compound & space group & functional & HSE06 conductivity effective mass of electrons [m_0] \\
\hline
BaO$_{3}$ & Aea2 & a thermal average over PBEsol's bands (fitted to HSE06's, with spin-orbit coupling) & 1.177 \\